DFT results

Formula  Space group  Case  measured  Method  Result
CaFe2Ti2(PO4)6  R3  -  -  r2SCAN+U  K/μ 1.18; longitudinal speed of sound 6.45 km s⁻¹; shear sound velocity 4.07 km s⁻¹; Debye-averaged speed of sound 4.48 km s⁻¹; Debye temp. 574 K; minimum phonon thermal conductivity 1.5 W m⁻¹ K⁻¹
CaZnPb  P63mc, no. 186  -  -  HSE06+SOC  intrinsic conductivity per unit relaxation time (σ/τ) at T = 300 K 65 ×10¹⁸ per Ω m s; intrinsic conductivity per unit relaxation time (σ/τ) at T = 600 K 68 ×10¹⁸ per Ω m s; intrinsic conductivity per unit relaxation time (σ/τ) at T = 900 K 72 ×10¹⁸ per Ω m s
MgSbTe2I  C2/m  -  -  PBEsol  V/N 31.7 Å3/atom
Rb3Cd2ZnF9  P-3m1, no. 164  -  -  r2SCAN shifted to the HSE06 gap  RI (long-wavelength limit) 1.51; high-frequency relative permittivity 2.27; index of refraction at 589 nm 1.51; zero-frequency electronic birefringence Δn(0) 0.000; birefringence at 589 nm 0.000; Abbe value 81
K2MgThTe4  P2/m  -  -  r2SCAN+rVV10 shifted to the HSE06 gap  calculated absorption threshold measured from the band-gap energy 0.57 eV; E_onset (direct absorption, α = 10/μm) 2.81 eV; optical absorption coefficient for vertical transitions at a wavelength of 589 nm 0.44 per μm; limiting efficiency of a 0.5-micrometre-thick solar cell based on the direct absorption spectrum 14.0 %
Zr2Te3  R-3c, no. 167  -  -  r2SCAN+rVV10  incompressibility 60 GPa
TaNi3  Pmmn, no. 59  -  -  r2SCAN  E_f -0.34 eV atom⁻¹
NbAu2  I4/mmm  neutral Au vacancy, 27-atom cell, Nb-rich  -  PET-OMat-S (machine-learned potential)  formation enthalpy 1.22 eV
CsAuMnTe2  Cmme, no. 67  on the lattice of CsAuHgTe2  -  HSE06  softest optical mode frequency at q = 0 (negative if unstable) 20.61 cm-1
Pnma GeSe(001) on F-43m CdSe(110)  -  -  -  r2SCAN+rVV10 with HSE06 band edges  band offset VBM(film) − VBM(substrate) 1.21 eV; band offset CBM(film) − CBM(substrate) 1.15 eV
Sr2GaP2O8F2  P21/c, no. 14  +1.5% biaxial strain in the (001) plane  -  PET-OMAD-S+D3(BJ) (machine-learned potential)  energy relative to the unstrained structure 2.570 meV atom⁻¹; average in-plane stress (σ_xx + σ_yy)/2 (tensile > 0) 2.143 GPa
RbNaCdTe2  I-4m2, no. 119  -  -  r2SCAN+rVV10  m* of holes parallel to the (001) plane 3.6 m₀; effective mass of holes in the c direction 0.24 m₀
Sr3SnSe4  P4/mmm, no. 123  -  -  r2SCAN+rVV10  convex hull distance ΔE_hull 23 meV atom⁻¹; atomization energy per atom 4.40 eV atom⁻¹; density 4.89 g/cm^3; E_form (SOC) -1.883 eV atom⁻¹
VNiIrGa  I-4m2, no. 119  -  -  r2SCAN  Im ε_inter at ħω = 0.5 eV 38; Im ε_inter at ħω = 0.75 eV 38; Im ε_inter at ħω = 1 eV 43; Im ε_inter at ħω = 1.25 eV 38; Im ε_inter at ħω = 1.5 eV 26; Im ε_inter at ħω = 2 eV 26
Rb2SiAs2  Ibam, no. 72  -  -  r2SCAN+rVV10  C11 37.6 GPa; C12 13.5 GPa; C13 9.6 GPa; C22 45.9 GPa; C23 4.6 GPa; C33 78.1 GPa
BeHgS2  Pmc21  -  -  r2SCAN  softest optical mode frequency at q = 0 (negative if unstable) 28.96 cm-1; mean phonon thermal conductivity κ_ph at a temperature of 300 K 3.259 W m⁻¹ K⁻¹; lattice thermal conductivity (κ_xx + κ_yy + κ_zz)/3 at 300 K with one isotope per element 3.283 W m⁻¹ K⁻¹
YRuGa3  Pm-3m, no. 221  (111)-oriented surface, terminated by 3 Ga, with Ga beneath  -  r2SCAN  workfunction 4.38 eV
Na2CrO4·4H2O  P21/c, no. 14  (011)-oriented surface, H-terminated, with H and Na2O3 beneath  -  r2SCAN  outward relaxation of surface H atoms relative to the slab center 0.17 angstrom
Ra3TiS5  I4/mcm, no. 140  -  -  r2SCAN+rVV10 shifted to the HSE06 gap  n_o(589 nm) 2.47; refractive index at 589 nm for light polarized along c 2.54
AgGa(SeO4)2  P-3, no. 147  -  -  r2SCAN+SOC  spin splitting of the valence band 0.00 meV; valence-band spin-splitting constant 0.00 eV Å; spin-splitting energy ΔE (CB) 0.00 meV; conduction-band spin-splitting coefficient α 0.00 eV Å
Ag5Zn2Ga5  C2/m  -  -  r2SCAN  modulus of elasticity in shear 20.1 GPa; Young's modulus of elasticity 55.2 GPa; Poisson ratio (ν) 0.38; density 8.05 g/cm^3; incompressibility K 67.4 GPa; universal anisotropy 1.8
Zr5TiSn2  I4/mmm, no. 139  -  -  AM05  electronic DOS in a window of about ±0.2 eV centered on the Fermi energy 1.211 states/eV per atom
MnRe2O8 (manganese(II) perrhenate)  C2/m, no. 12  -  -  r2SCAN+U+rVV10  C46 -17.1 GPa
smithsonite (zinc carbonate)  R-3c, no. 167  -  formation enthalpy -812.78 kJ/mol, or -1.6848 eV/atom (298.15 K)  optB88-vdW  E_f -1.57 eV atom⁻¹
Bi6MgO8(SO4)2  C2, no. 5  -  -  r2SCAN+SOC  spin splitting of the valence band 2 meV; spin-splitting energy ΔE (CB) 88 meV; conduction-band spin-splitting coefficient α 0.34 eV Å
Sr2RhNbO6  R-3, no. 148  -  -  r2SCAN  convex hull distance ΔE_hull 0.0 meV atom⁻¹; atomization energy per atom 5.93 eV atom⁻¹; density 6.20 g/cm^3
defect chalcopyrite HgIn2Te4  -  -  -  r2SCAN+rVV10  mercury phonon band centre 60 cm-1; indium phonon band centre 115 cm-1; tellurium phonon band centre 103 cm-1
Sc4SiGeTe2  P2/m, no. 10  -  -  r2SCAN  electronic DOS in a window of about ±0.2 eV centered on the Fermi energy 0.139 states/eV per atom
CsNaSnF6  Pbcn  -  -  r2SCAN  calculated direct gap E_g,dir with spin-orbit coupling included 6.42 eV
FeIF3  P21/c  -  -  r2SCAN+U  T_N 89 K; mean-field critical temperature 231 K; Θ_CW -238 K; total magnon bandwidth W_mag 24 meV; speed of the fastest magnons 10 km s⁻¹; velocity of the slowest spin waves 4.1 km s⁻¹
C6H8NNaO5  Ima2, no. 46  -  -  r2SCAN+rVV10  Bader volume averaged over Na sites 8.2 Å3; Bader volume averaged over C sites 10.1 Å3; Bader volume averaged over O sites 17.6 Å3; Bader volume averaged over N sites 7.1 Å3; Bader volume averaged over H sites 4.5 Å3
Bi2O2Se (bismuth oxyselenide)  I4/mmm, no. 139  indium on the bismuth site (InBi), 10% In  -  HSE06  calculated maximum bandgap in the neighbourhood of the Fermi energy 1.401 eV; calculated HOMO-LUMO energy gap ΔE_HL 1.401 eV